Calculated properties

- Nb5V2 (I4/mmm): r2SCAN meta-GGA net magnetic moment 0.00 μB/formula unit
- Y2WSiO8 (I-4): HSE06 hybrid DFT net magnetic moment 0.00 μB/formula unit